First-principles data

r2SCAN meta-GGA predicts that Sn$_2$AsP in R-3m, rhombohedral has a partial DOS of Sn 5s states at E$_F$ per eV and Sn atom of 0.14, a partial DOS of Sn 5p states at E$_F$ per eV and Sn atom of 0.19, a partial DOS of As 4s states at E$_F$ per eV and As atom of 0.023, a partial DOS of As 4p states at E$_F$ per eV and As atom of 0.26 and a partial DOS of P 3p states at E$_F$ per eV and P atom of 0.24.

r2SCAN meta-GGA gives intermetallic Hf$_2$Rh$_3$Sn$_2$ in R3m, rhombohedral a partial DOS of Hf 5d states at E$_F$ per eV and Hf atom of 0.42, a partial DOS of Rh 4d states at E$_F$ per eV and Rh atom of 0.50, a partial DOS of Sn 5s states at E$_F$ per eV and Sn atom of 0.016 and a partial DOS of Sn 5p states at E$_F$ per eV and Sn atom of 0.34.

r2SCAN meta-GGA gives intermetallic Mg$_3$Ag$_4$In$_2$ in P-3m1, trigonal a partial DOS of Ag 4d states at E$_F$ per eV and Ag atom of 0.028, a partial DOS of In 5s states at E$_F$ per eV and In atom of 0.051 and a partial DOS of In 5p states at E$_F$ per eV and In atom of 0.43.

r2SCAN meta-GGA predicts that TiFe3 in Cmcm has a partial DOS of Ti 3d states at E$_F$ per eV and Ti atom of 0.41 and a partial DOS of Fe 3d states at E$_F$ per eV and Fe atom of 0.54.